MACE-MPA-0 (machine-learned potential) predicts that GaAlO3 in #9 has a unit cell volume (20 atoms) of 265.2 Å³ and a volume per atom of 13.26 Å³.
r2SCAN predicts that Ba2ScAuS6 in #225 has a unit cell volume of 958.4 Å³ and a number of atoms in the cell of 40.
r2SCAN predicts that Mg3MnNi3Rh in #166 has a unit cell volume (hexagonal axes) of 325.9 Å³ and a number of atoms in the cell of 24.
HSEsol predicts that Ba2LuMgH3O3 in R3m has a unit cell volume (hexagonal axes, 30 atoms) of 439.2 Å³.
PBEsol predicts that Cu2STe in P-4m2 has a unit cell volume of 80.43 Å³ and a number of formula units Z of 1.
HSE06 gives SrPd2Si2 in #129 a unit cell volume (10 atoms) of 184.8 Å³.
rev-vdW-DF2 gives In2Al4N5Sb in #156 a unit cell volume (12 atoms) of 174.0 Å³.
PBEsol gives MgRh4Al3 in #65 a unit cell volume (Z = 2) of 214.5 Å³.